Computed values

PbCm2Si2S8 [Cc] / r2SCAN meta-GGA / unit cell volume: 1231 Å³ / number of atoms in the cell: 52 / volume per atom: 23.67 Å³
Sc2ZrSiO7 [Cmc21] / rigid-ion Morse (force field) / unit cell volume: 530.3 Å³ / number of formula units Z: 4
CsMg2Cu2As3 [Pmmm] / r2SCAN meta-GGA / unit cell volume: 187.3 Å³ / number of formula units Z: 1
MgPtCuGa [F-43m] / revTPSS / unit cell volume (Z = 4): 229.3 Å³
KAg2PCl6 [R3] / r2SCAN meta-GGA (remark: doubtful: it relaxed to a cell whose proportions differ from the given one's by over 8%) / unit cell volume (hexagonal axes, 30 atoms): 820.4 Å³ / volume per atom: 27.35 Å³
germanium antimonide [P63/mmc] / DFT (PBE) / unit cell volume: 99.16 Å³ / number of formula units Z: 2 / volume per atom: 24.79 Å³
Bi2O3 [P-3m1] / r2SCAN meta-GGA / unit cell volume: 76.60 Å³ / number of atoms in the cell: 5
Tm5Te8 [C2/m] / r2SCAN+rVV10 / unit cell volume: 885.3 Å³ / number of formula units Z: 2 / volume per atom: 34.05 Å³